When K2CaMnBr6 [R-3] is calculated with r2SCAN+U+rVV10, the nearest neighbours (Mn–Br) is 2.68 Å, the nearest neighbours (Ca–Br) is 2.86 Å and the nearest neighbours (K–Br) is 3.24 Å.
We ran r²SCAN on Sc₉HfIn₂ [P4/mmm, no. 123] and found that its nearest neighbours (Sc–Sc) is 3.17 Å, its nearest neighbours (Sc–In) is 3.20 Å and its nearest neighbours (Sc–Hf) is 3.21 Å.
When GdSnGe [Cmcm, no. 63] is calculated with r²SCAN, the nearest neighbours (Ge–Ge) is 2.60 Å, the nearest neighbours (Sn–Sn) is 2.95 Å and the nearest neighbours (Gd–Ge) is 3.05 Å.
We ran r2SCAN+rVV10 on Na2PuSnCl8 [P2/m] and found that its nearest neighbours (Pu–Cl) is 2.62 Å, its nearest neighbours (Sn–Cl) is 2.64 Å and its nearest neighbours (Na–Cl) is 2.71 Å.